Calculations on trigonal ZnGeP2S6 in P3 with r2SCAN+D4 yield a calculated band gap of 2.03 eV.